crystal & symmetry & method & remark & result \\
\hline
rubidium thallium molybdenum sulfide RbTlMoS$_{4}$ & Cmcm, orthorhombic & r²SCAN+rVV10 & - & distance to the convex hull 84 meV per atom; atomisation energy per atom 3.87 eV/atom; D$_{calc}$ 3.97 g/cm^3; formation energy per atom including spin-orbit coupling -0.775 eV/atom \\
commensurate CDW 1T-TaS$_{2}$ & P$\bar{3}$, trigonal & r²SCAN+rVV10 & - & sliding barrier ΔE$_{slide}$ 2.55 meV/Å²; interlayer sliding barrier (at the harder gap if there are two) 2.55 meV/Å² \\
intermetallic Ca$_{2}$Zn$_{2}$Ga & C2/c, monoclinic & DFT (r2SCAN) & - & ω$_{p}$ 3.12 eV; rms electron group velocity at E$_{F}$ 4.93 ×10⁵ m/s; bulk resistivity × electron mean free path 26.7 ×10⁻¹⁶ Ω m²; ħω_p,min 3.00 eV; largest principal plasma frequency 3.32 eV; product of resistivity and electron mean free path along the most favourable axis 24.5 ×10⁻¹⁶ Ω m² \\
Cu3Fe3Ga2Te8 & P-4 & DFT (r2SCAN) & - & V/N 27 Å^3/atom \\
potassium hafnium sulfide K$_{3}$HfS$_{3}$ & C2/m, monoclinic & r²SCAN+rVV10 & - & conduction-band effective mass at 14° from [10$\bar{1}$] 1.0 m_0; electron m* (∥ b) 1.3 m_0; conduction-band effective mass at 7° from [101] 2.7 m_0 \\
barium bismuth iridium oxide Ba$_{2}$BiIrO$_{6}$ & Fm$\bar{3}$m, cubic & DFT (r2SCAN) & - & V/N 15 Å^3/atom \\
potassium scandium oxide KScO$_{2}$ & P6$_{3}$/mmc, hexagonal & DFT (PBEsol) & - & median optical excitation energy 8.253 eV \\
Ba5 O1 Sb2 Se1 & P4/mmm, tetragonal & r²SCAN+SOC & The undoped crystal's own electrons and holes change the coefficient by 10 μV/K or more up to 10¹⁸ per cm³ at 900 K, and the second set's often at heavier doping and lower temperature too. Those values hang on the gap, and on giving electrons and holes the same relaxation time. r2SCAN usually makes a gap too narrow & intrinsic carrier density at 600 K 1.9e+16 cm^-3; intrinsic carrier density at 900 K 4.1e+17 cm^-3 \\